Computed values

Calculations on AlB2AsPSb (Cm) with r2SCAN yield a cell volume V of 420.7 Å³, a number of atoms in the cell of 24 and a volume per atom of 17.53 Å³.
With MACE-MPA-0 (machine-learned potential), we obtain for BeZn2Se3 (Immm) a unit cell volume of 212.0 Å³ and a number of formula units Z of 2.
With SevenNet-0 (machine-learned potential), we obtain for Hf4Si2CN (P-3m1) a volume of the unit cell of 123.2 Å³, a number of formula units Z of 1 and a volume per atom of 15.40 Å³.
Calculations on Sn2PbP2Se6 (P-3) with PBEsol yield a unit cell volume of 298.0 Å³ and a number of formula units Z of 1.
Calculations on MnCr2O8 (Pnnm) with r2SCAN+U yield a unit cell volume (22 atoms) of 295.5 Å³ and a volume per atom of 13.43 Å³.
With PBEsol, we obtain for SnSi5 (Imm2) a unit cell volume of 264.7 Å³ and a number of formula units Z of 2.
Calculations on ilmenite-type CuVO3 (R-3) with r2SCAN+U yield a cell volume V (hexagonal axes) of 302.7 Å³ and a number of atoms in the cell of 30.
Calculations on Mg2LuTaO6 (P4/mmm) with SevenNet-l3i5 (machine-learned potential) yield a cell volume (10 atoms) of 135.3 Å³ and a volume per atom of 13.53 Å³.
Calculations on GaB2NAs2 (P3m1) with AM05 yield a unit cell volume (6 atoms) of 79.40 Å³ and a volume per atom of 13.23 Å³.
With r2SCAN+rVV10, we obtain for CaSn2Cl6 (P21/c) a volume of the unit cell of 484.0 Å³ and a number of atoms in the cell of 18.
With r2SCAN, we obtain for Cs2PaF7 (C2/c) a volume of the conventional unit cell (Z = 4) of 738.0 Å³.
With r2SCAN+rVV10, we obtain for C15H8BrCl2FO (Pc) a unit-cell volume (Z = 2) of 691.0 Å³.